{"formula": "Mg2N", "sg": "R-3m", "xc": "DFT-r2SCAN", "cell volume V (hexagonal axes) [Å³]": 138.3, "number of atoms in the cell": 9, "volume per atom [Å³]": 15.37}
{"formula": "Al6Cu", "sg": "C2/m", "xc": "EAM (force field)", "cell volume V (14 atoms) [Å³]": 213.3}
{"formula": "CoSc2", "sg": "I4/mcm", "xc": "vdW-DF-cx", "cell volume V (Z = 4) [Å³]": 214.9}
{"formula": "Al3Hf2NaC3Sb2", "sg": "P63/mmc", "xc": "DFT-r2SCAN", "cell volume V [Å³]": 352.0, "number of formula units Z": 2}
{"formula": "MnP-type nickel germanide", "xc": "SevenNet-l3i5 (machine-learned potential)", "cell volume V (8 atoms) [Å³]": 108.7}
{"formula": "GaCu2Ba3", "sg": "P63/mmc", "xc": "DFT-r2SCAN", "cell volume V [Å³]": 440.9, "number of formula units Z": 2}
{"formula": "In3RbO5", "sg": "Pnma", "xc": "DFT-r2SCAN", "cell volume V (Z = 4) [Å³]": 547.6, "volume per atom [Å³]": 15.21}
{"formula": "Ni4Pd4Co", "sg": "I4/mmm", "xc": "DFT-PBEsol", "cell volume V (Z = 2) [Å³]": 223.9, "volume per atom [Å³]": 12.44}
{"formula": "CdCsSb", "sg": "P63/mmc", "xc": "r2SCAN+rVV10", "cell volume V [Å³]": 238.1, "number of atoms in the cell": 6}
{"formula": "RhN3O6", "sg": "R-3", "xc": "DFT-r2SCAN", "cell volume V (hexagonal axes) [Å³]": 832.8, "number of atoms in the cell": 60, "volume per atom [Å³]": 13.88}
{"formula": "MgNiRuZr", "sg": "F-43m", "xc": "DFT-r2SCAN", "cell volume V [Å³]": 248.4, "number of formula units Z": 4}
{"formula": "Al6Cu3Pt", "sg": "Pm", "xc": "PET-MAD-S 1.6 (machine-learned potential)", "cell volume V [Å³]": 149.7, "number of atoms in the cell": 10, "volume per atom [Å³]": 14.97}
{"formula": "ordered Sn0.5Ge0.25Si0.25", "sg": "I-42d", "xc": "DFT-r2SCAN", "cell volume V (16 atoms) [Å³]": 447.4, "volume per atom [Å³]": 27.96}
{"formula": "NaGe2As2", "sg": "R-3m", "xc": "r2SCAN+rVV10", "cell volume V (hexagonal axes, Z = 3) [Å³]": 326.1}
{"formula": "GdPt5Al2", "sg": "I4/mmm", "xc": "PET-OMat-S (machine-learned potential)", "cell volume V [Å³]": 260.2, "number of atoms in the cell": 16}
{"formula": "TaLaBa2O6", "sg": "C2/m", "xc": "MACE-MPA-0 (machine-learned potential)", "cell volume V [Å³]": 332.2, "number of atoms in the cell": 20, "volume per atom [Å³]": 16.61}
{"formula": "zinc telluride (ZnTe)", "sg": "P63mc", "xc": "Stillinger-Weber (force field)", "cell volume V [Å³]": 340.6, "number of formula units Z": 6}
{"formula": "Al8CuRh2Nb", "sg": "Cmmm", "xc": "DFT-PBE", "cell volume V [Å³]": 432.4, "number of atoms in the cell": 24}
{"formula": "ZnHg3S3Se", "sg": "P3m1", "xc": "DFT-r2SCAN", "cell volume V [Å³]": 201.3, "number of formula units Z": 1}
{"formula": "V3BaCs2F12", "sg": "C2/m", "xc": "r2SCAN+U", "cell volume V [Å³]": 609.8, "number of formula units Z": 2}
{"formula": "Au7Al", "sg": "P2/m", "xc": "EAM (force field)", "cell volume V (Z = 1) [Å³]": 135.9}
{"formula": "full-Heusler AlMnCo2", "xc": "DFT-r2SCAN", "cell volume V (16 atoms) [Å³]": 181.1}
{"formula": "HgZnTe2", "sg": "P63mc", "xc": "Stillinger-Weber (force field)", "cell volume V [Å³]": 247.0, "number of atoms in the cell": 8}
{"formula": "MgYHgTl", "sg": "F-43m", "xc": "SevenNet-0 (machine-learned potential)", "cell volume V (Z = 4) [Å³]": 391.2}
{"formula": "Os6Pb4O19", "sg": "I23", "xc": "DFT-r2SCAN", "cell volume V (58 atoms) [Å³]": 781.3}
{"formula": "RhLa3Se2", "sg": "I4/mmm", "xc": "DFT-HSE06", "cell volume V (Z = 2) [Å³]": 335.5}
{"formula": "CaPbHf2O6", "sg": "Imm2", "xc": "DFT (LDA)", "cell volume V [Å³]": 257.6, "number of formula units Z": 2, "volume per atom [Å³]": 12.88}
{"formula": "indium (In)", "sg": "Cmcm", "xc": "optB88-vdW", "cell volume V [Å³]": 111.2, "number of atoms in the cell": 4, "volume per atom [Å³]": 27.80}
{"formula": "Sn5HfC6", "sg": "P31m", "xc": "DFT-PBEsol", "cell volume V [Å³]": 198.4, "number of atoms in the cell": 12}
{"formula": "PdYAs", "sg": "P63mc", "xc": "DFT-r2SCAN", "cell volume V (Z = 2) [Å³]": 119.7}
{"formula": "Rh2Sb", "sg": "Pnma", "xc": "DFT-r2SCAN", "cell volume V [Å³]": 193.3, "number of atoms in the cell": 12, "volume per atom [Å³]": 16.11}
{"formula": "RhMnBiSe4", "sg": "C2/m", "xc": "r2SCAN+rVV10", "cell volume V [Å³]": 620.8, "number of atoms in the cell": 28}